Computed values

1. Mg2VN3 [#33]: r2SCAN total spin moment per formula unit 0.00 μB
2. SiTeS [#14]: optB86b-vdW total spin moment per formula unit 0.00 μB